Within PET-OMAD-S (machine-learned potential), CdO (Fm-3m) is found to have a unit cell volume of 103.7 Å³ and a number of atoms in the cell of 8. tetragonal LaAu2Si2 (I4/mmm) was studied in r²SCAN, where its unit cell volume (10 atoms) equals 195.9 Å³.